- α-alane (AlH3): r2SCAN with the gap of HSE06, with independent particles extinction coefficient k of the film at 248 nm 0.01, index of refraction of the film at 248 nm 2.47